Simulation summary

Crystal; Space group; Functional; Remark; Result
CsRb3Ba4As2Sb2; I4mm; r²SCAN; -; "unit cell volume 1154 Å³; number of formula units Z 2; volume per atom 48.06 Å³"
cubic SrF2; Fm-3m; MACE-MPA-0 (machine-learned potential); -; "unit cell volume (Z = 4) 203.6 Å³; volume per atom 16.97 Å³"
iron; R3̄m; r²SCAN; -; "unit cell volume (hexagonal axes) 89.08 Å³; number of atoms in the cell 9"
AlIn₃Te₄; Pm3̄m; PBEsol+D3(BJ); -; "unit cell volume 214.8 Å³; number of atoms in the cell 8"
Ti₄CrMoNi₂; P4/mmm; r²SCAN; -; unit cell volume (Z = 1) 112.5 Å³
KBiFe₂O₅; P4/mmm; r2SCAN+U; -; unit cell volume (9 atoms) 117.2 Å³
HfV₄W; F4̄3m; PET-OMat-S (machine-learned potential); -; "unit cell volume 365.0 Å³; number of formula units Z 4"
Hf₂RhNi; P4/mmm; r²SCAN; -; "unit cell volume 66.10 Å³; number of atoms in the cell 4"
ZrPd₃Si₂; P6/mmm; AM05; -; "unit cell volume 93.42 Å³; number of atoms in the cell 6; volume per atom 15.57 Å³"
Ti2Ga; P63/mmc; GGA-PBE; -; "unit cell volume 97.07 Å³; number of atoms in the cell 6"
La₂Ni₄InGe₃; P4̄m2; r²SCAN; -; "unit cell volume 178.3 Å³; number of atoms in the cell 10"
TiNbSe₄; Cmmm; GGA-PBE; -; "unit cell volume 283.1 Å³; number of atoms in the cell 12"
Tl2CuNiCl6; I4/m; r2SCAN+U; -; "unit cell volume 469.2 Å³; number of formula units Z 2"
Mo₂Co₃Pt₂Ni; I4̄m2; PET-OMat-S (machine-learned potential); -; unit cell volume (16 atoms) 207.6 Å³
TbCu₄Cd; F4̄3m; r²SCAN; -; "unit cell volume 366.0 Å³; number of atoms in the cell 24; volume per atom 15.25 Å³"
MgTi₂Pt₂; P4/mbm; EAM (force field); doubtful: it relaxed to a cell whose proportions differ from the given one's by over 8%; "unit cell volume 178.0 Å³; number of atoms in the cell 10"
K₄NaU₃O₁₂; Im3̄m; r²SCAN; -; "unit cell volume 644.8 Å³; number of formula units Z 2"
C₅H₉FN₂O₃; P2₁2₁2₁; r2SCAN+rVV10; -; "unit cell volume 720.0 Å³; number of atoms in the cell 80"
CH₄N₆; P2₁/c; r2SCAN+rVV10; -; "unit cell volume (Z = 4) 393.4 Å³; volume per atom 8.940 Å³"
Nb₄Mo₃Fe; Pmmm; r²SCAN; -; unit cell volume (8 atoms) 130.0 Å³
MgGa₃; Pm3̄m; PET-OMAD-S (machine-learned potential); -; unit cell volume (Z = 1) 70.87 Å³
Nb4N; Pm-3m; SevenNet-0 (machine-learned potential); -; "unit cell volume 81.70 Å³; number of atoms in the cell 5"
chromium oxyhydroxide; Pca2₁; r2SCAN+rVV10; -; "unit cell volume (16 atoms) 124.0 Å³; volume per atom 7.750 Å³"
Sr₂Pt₆Al; C2/m; r2SCAN+rVV10; -; "unit cell volume 337.7 Å³; number of formula units Z 2; volume per atom 18.76 Å³"